When the H interstitial in Ag2SiTe4Zn [I-4] is calculated with the study of a defect (r²SCAN, against HSE06's band edges), the defect formation enthalpy at mid-gap EF under the growth conditions most favourable to the defect is 1.64 eV.

We ran DFT-r2SCAN on the O–O complex (O_N–O_N) in sinoite (N2OSi2) (remark: the host may rearrange around O_N–O_N(0)) and found that its binding energy for O_N⁻¹ + O_N⁺¹ ⇌ (O_N–O_N)⁰ (isolated defects minus complex) is 1.95 eV.

We ran r²SCAN+rVV10 on AlSe3Y [Cmcm] and found that its mean atomic volume is 25.0 Å³ per atom.

We ran r²SCAN + spin-orbit coupling on electrons in Bi4O4Se3 [Amm2] (remark: The undoped crystal's own electrons and holes change the coefficient by 10 μV/K or more up to 10¹⁹ per cm³ at 600 K and up to 10²⁰ at 900 K, and the second set's often at heavier doping and lower temperature too. Those values, of which some even have their sign reversed, hang on the gap, and on giving electrons and holes the same relaxation time. r2SCAN usually makes a gap too narrow. HSE06 gives these bands a gap of 0.71 eV) and found that its peak relaxation-time-normalized power factor at 300 K is 5.1 ×10¹⁰ W/(m K² s), its peak relaxation-time-normalized power factor at 600 K is 14 ×10¹⁰ W/(m K² s) and its peak relaxation-time-normalized power factor at 900 K is 25 ×10¹⁰ W/(m K² s).